First-principles data

TiTa4C5 (space group R-3m); r2SCAN; magnetic moment: 0.00 μB per formula unit
LaNdNi4Ge2Sb2 (space group Imma); vdW-DF2 (remark: another spin order may be lower); magnetic moment: 3.36 μB per formula unit
Sb₂CrO₂Te₃ (space group I4/mmm, tetragonal); PBEsol (remark: another spin order may be lower); magnetic moment: 2.92 μB per formula unit
magnesium pyrovanadate (Mg₂V₂O₇) (space group C2/m, monoclinic); r2SCAN; magnetic moment: 0.00 μB per formula unit
PtCoNi₁₄ (space group Amm2, orthorhombic); r2SCAN; magnetic moment: 12.88 μB per formula unit
NaMnVO₄ (space group P-3, trigonal); r²SCAN+U; magnetic moment: 0.00 μB per formula unit
manganese gallium nitride (Mn₃GaN) (space group Pm-3m, cubic); BEEF-vdW; magnetic moment: 3.20 μB per formula unit
NaHfI5 (space group C2/m); r2SCAN; magnetic moment: 0.00 μB per formula unit
CsH₂S₃ (space group P1, triclinic); r²SCAN+rVV10; magnetic moment: 0.00 μB per formula unit
Rb2TiI4Cl2 (space group I4/mmm); r2SCAN; magnetic moment: 0.00 μB per formula unit
FeZr₂Ga₂ (space group P4/mbm, tetragonal); MS-PBEl (remark: another spin order may be lower); magnetic moment: 1.47 μB per formula unit
K2TlBiF6 (space group P21); r²SCAN+rVV10; magnetic moment: 0.00 μB per formula unit
BeHCl (space group P2₁2₁2₁, orthorhombic); r2SCAN; magnetic moment: 0.00 μB per formula unit
Sr₂PbF₆ (space group P-3m1, trigonal); r2SCAN; magnetic moment: 0.00 μB per formula unit
iron monoantimonide (FeSb) (space group P6₃/mmc, hexagonal); LDA (VWN) (remark: other calculations of this phase find no net moment); magnetic moment: 1.24 μB per formula unit
YRu3AlSb (space group P-6m2); MGGAC (remark: another spin order may be lower); magnetic moment: 1.38 μB per formula unit